Simulation summary

- SrLaCu₂O₆ (strontium lanthanum copper oxide) (Fm3̄m): r2SCAN, from the Fermi surface direction-averaged plasma frequency 4.60 eV